MgZr2Ag (P4mm) | r²SCAN | bulk modulus: 78 GPa
Ba2SrTi3O9 (Cm) | SevenNet-l3i5 (machine-learned potential) | bulk modulus: 102 GPa
orthorhombic silicon diarsenide (Pbam) | r2SCAN+rVV10 | bulk modulus: 26 GPa
Zr3GeC2 (P63/mmc) | r²SCAN | bulk modulus: 172 GPa
Y2MgGa (P4/mmm) | r²SCAN | bulk modulus: 56 GPa
Sr5Bi2Te2Se6 (P-3m1) | r2SCAN+rVV10 | bulk modulus: 38 GPa
SrCu2GeSi (I4mm) | r²SCAN | bulk modulus: 86 GPa
CsRbTiS3 (C2/m) | r2SCAN+rVV10 | bulk modulus: 20 GPa